Computed values

We ran r2SCAN meta-GGA on TiCdSi2O7 in C2, monoclinic and found that its unit cell volume is 251.6 Å³ and its number of atoms in the cell is 22. When Bi2SnHg in Fm-3m, cubic is calculated with DFT (PBEsol), the volume of the conventional unit cell is 442.7 Å³ and the number of formula units Z is 4. We ran DFT-LDA on In2GaNaBr6 in R-3, rhombohedral and found that its volume of the conventional unit cell (hexagonal axes, 30 atoms) is 837.7 Å³ and its volume per atom is 27.92 Å³. We ran DFT-LDA on In2PtLi in Fm-3m, cubic and found that its volume of the conventional unit cell is 266.8 Å³ and its number of formula units Z is 4. We ran DFT (PBEsol) on ZrTiBa2O6 in Fm-3m, cubic and found that its cell volume V (40 atoms) is 544.6 Å³. We ran r2SCAN+rVV10 on C2H7N7 in Pnma, orthorhombic and found that its volume of the conventional unit cell (64 atoms) is 611.2 Å³ and its volume per atom is 9.550 Å³. We ran MACE-MPA-0 (machine-learned potential) on B2 AuMg and found that its volume of the unit cell is 35.99 Å³ and its number of formula units Z is 1. We ran DFT (PBE) on Ba2AsTaO6 in Fm-3m, cubic and found that its unit cell volume is 583.5 Å³ and its number of atoms in the cell is 40.